Computed values

## ilmenite-type CuVO₃ [R-3, no. 148]
r2SCAN results
unit cell volume (hexagonal axes): 296.6 Å³
number of formula units Z: 6

## Al₃NP₂ [P3m1, no. 156]
PBEsol+D3(BJ) results
volume of the unit cell (Z = 1): 99.94 Å³
volume per atom: 16.66 Å³

## Tl₃AsSe₂S [Cm, no. 8]
PET-OMat-S (machine-learned potential) results
unit-cell volume (Z = 2): 432.2 Å³

## NaVO₃ (sodium trioxovanadate(V)) [Pnma, no. 62]
PBE results
cell volume V (Z = 4): 294.4 Å³

## CaCu₂GaSi [I4mm, no. 107]
PET-OMat-S (machine-learned potential) results
unit-cell volume: 172.1 Å³
number of atoms in the cell: 10

## SrN₂ (strontium diazenide) [I4/mmm, no. 139]
PBEsol results
volume of the unit cell (6 atoms): 88.33 Å³

## GeIn4STe6 [P-3m1]
LDA results
unit-cell volume: 333.3 Å³
number of atoms in the cell: 12

## CdTa₃S₆ [P6₃22, no. 182]
r2SCAN results
cell volume (Z = 2): 394.2 Å³

## CaGeF₆ [R-3, no. 148]
r2SCAN results
conventional cell volume (hexagonal axes): 343.7 Å³
number of formula units Z: 3
volume per atom: 14.32 Å³

## HfZr [P-6m2, no. 187]
PBEsol results
volume of the conventional unit cell (2 atoms): 44.00 Å³

## CaSnSb₂O₈ [C2/m, no. 12]
SevenNet-l3i5+D3(BJ) (machine-learned potential) results
cell volume V: 304.9 Å³
number of atoms in the cell: 24

## AlNbO₄ (aluminium niobate) [P-42₁m, no. 113]
PET-OMat-S (machine-learned potential) results
unit cell volume (Z = 2): 133.4 Å³